DFT results

compound; space group; system; method; remark; result
Fe2Pt5Al; Pbam, orthorhombic; -; r²SCAN; -; computed band-gap energy 0.00 eV
Mg8CuAu2; C2/m; -; r²SCAN; metallic, and in good metals electrons carry most of the heat; "B/G 2.01; longitudinal elastic wave velocity (v_l) 4.35 km/s; transverse sound velocity 2.38 km/s; v_m 2.65 km/s; Debye temperature 295 K; minimum lattice thermal conductivity κ_min 0.71 W/(m·K)"
HfNiPt6; P4/mmm, tetragonal; -; r²SCAN; -; "logarithmic volume derivative of the magnetic moment 2.29; bulk modulus under hydrostatic loading 236 GPa"
thiospinel CuTi2S4; -; -; r²SCAN; -; "phonon cutoff frequency 412 cm-1; average phonon frequency 226 cm-1; Debye temperature from the mean phonon frequency 433 K; width of the largest phonon bandgap 64 cm-1; zero-point energy 42.0 meV per atom; c_V(298 K) 0.543 J/(g K)"
Y2Sc3GaN6; P4mm; at 5 GPa; HSE06; -; computed band-gap energy 1.21 eV
ordered TiGe0.75Si0.25; P21/m, monoclinic; -; r²SCAN; -; "reflectance dip wavelength 390 nm; reflectivity at the dip 39 %"
Na2TcI8; C2/m, monoclinic; -; r2SCAN+rVV10; -; average volume per atom 42.5 Å³/atom
Ni3Ir; Pm-3m, cubic; -; r²SCAN; -; "reflectance dip wavelength 520 nm; reflectivity at the dip 66 %"
Ru2Zn6Ge; C2/m, monoclinic; -; r²SCAN; -; "mean atoms-in-molecules (AIM) charge on Ru -0.53 e; mean atoms-in-molecules (AIM) charge on Zn 0.14 e; mean atoms-in-molecules (AIM) charge on Ge 0.20 e"
Bi5Nb3O15; Pnc2, orthorhombic; -; r2SCAN with spin–orbit coupling; The holes are so heavy that they may hop rather than move in bands, which the calculation assumes; Seebeck coefficient along b at zero doping and T = 900 K -890 μV K⁻¹
ordered Cd0.5Zn0.5Se; R3m, rhombohedral; antisite Cd on the Zn sublattice (Cd_Zn), in the growth that favours it most; r2SCAN+rVV10 with HSE06 band edges; -; defect formation energy with E_F halfway between the VBM and CBM -0.10 eV
ScAu6Zn8; R-3, rhombohedral; -; r²SCAN; -; "Re(ε) at 633 nm -0.63; imaginary dielectric function ε_2(633 nm) 23"
NH4Zn(NH3)PO4; P21/c, monoclinic; -; r2SCAN+rVV10; -; "EFG tensor eigenvalue V_zz for Zn 2.05 ×10²¹ V/m²; zinc electric field gradient (EFG) asymmetry parameter 0.60; Zn NQCC (absolute value) 6.04 MHz; highest Zn NQR frequency 1.71 MHz; EFG tensor eigenvalue V_zz for P 0.61 ×10²¹ V/m²; phosphorus electric field gradient (EFG) asymmetry parameter 0.78"
Ba3MnN4; Pbca, orthorhombic; -; r²SCAN; -; "average QTAIM atomic volume of Ba 26.0 Å^3; average QTAIM atomic volume of Mn 7.9 Å^3; average QTAIM atomic volume of N 17.8 Å^3"
C12H20N2O2; P-1; -; r2SCAN+rVV10; -; "2p-projected electron count per N site in the occupied bands 3.5; nitrogen 2p band centre (filled states only, valence band top at zero) -5.93 eV"
Cd2OSe; I-42d; at 4 GPa; HSE06; -; change in cell volume -4.759 %
hexagonal La2O3; -; N–N complex (N_O–N_O); HSE06; a level of N_O–N_O may be missing; "triple donor level (+3/+2) above E_v 2.38 eV; triple donor level (+3/+2) below E_c 2.93 eV; transition level (+2/−2) above E_v 3.01 eV; transition level (+2/−2) below E_c 2.30 eV"
wurtzite MgTe; -; -; r2SCAN+rVV10; -; "thermal pressure coefficient along the a axis at room temperature 0.59 MPa/K; ∂P_b/∂T at constant strain at room temperature 0.59 MPa/K; ∂P_c/∂T at constant strain at room temperature 0.51 MPa/K"
La3Cd2; I4/mmm; -; HISS; -; computed band-gap energy 0.00 eV
Ga5AlP5As; P3m1; Si substituting for P (site 1 of 5), 1 in 15; PET-OMAD-S (machine-learned potential); -; ΔE_sub 1.52 eV
KNaAgP; P21/m, monoclinic; -; r2SCAN+rVV10 shifted to the HSE06 gap; -; "n(0) 2.69; high-frequency relative permittivity 7.23; index of refraction at 589 nm 3.56; birefringence Δn at long wavelengths 0.609; double refraction for 589 nm light 1.777; direct-transition absorption onset at α = 1 × 10⁴ cm⁻¹ 1.97 eV"
Ag5Co3F12; P-62m, hexagonal; -; r2SCAN+U; -; "C11 85.7 GPa; C12 55.5 GPa; C13 55.4 GPa; C33 109 GPa; C44 19.1 GPa"
Sc3Te4; R3m, rhombohedral; (0001) surface; r2SCAN+rVV10; -; surface formation energy 0.15 J/m²
Ti5Mo3; P4/mmm; -; r²SCAN; -; density of electronic states g(E) within roughly 0.2 eV on either side of the Fermi level 1.508 states/eV per atom
C17H16AgClN2; P-1, triclinic; -; r2SCAN+rVV10; -; hole effective mass along a direction 4° from [1−10] 15 m_0
B2 PdAl; Pm-3m, cubic; substitutional Cd on the Pd site (Cd_Pd), 1 in 16; r2SCAN-L; doubtful: it includes the strain energy of another functional's geometry; ΔE_sub 2.30 eV
Cd3Hg2Zn3S8; P3m1, trigonal; at 4.5 GPa; r²SCAN; without LO-TO splitting; maximum zone-center phonon frequency (no LO-TO splitting) 364 cm-1
La2AlNiO6; C2/m, monoclinic; -; SevenNet-0 (machine-learned potential); -; highest Gamma-point phonon wavenumber of the calculated cell 595.0 cm-1
TmRhB4; Pbam, orthorhombic; -; r²SCAN; -; bulk elastic modulus 228 GPa
PtGe(001) (Pnma)/Ir3Si(001) (I4/mcm) interface; -; -; r2SCAN+rVV10; -; "work of separation per unit area 3.51 J/m²; minimum distance across the interface d_min 2.41 Å; contact potential -0.514 eV"
W3Mo4Cr; P4/mmm; -; r²SCAN; -; "unsigned on-site spin magnetic moment (Cr, w/ SOC) 0.69 Bohr magnetons; net spin magnetisation including spin-orbit coupling 0.21 μB per formula unit"
HgF2(111) (Fm-3m) on a MoTe2(0001) (P63/mmc) substrate; -; -; r2SCAN+rVV10 with HSE06 band edges; -; "valence band offset E_v(film) − E_v(substrate) -2.16 eV; conduction band offset E_c(film) − E_c(substrate) -0.885 eV"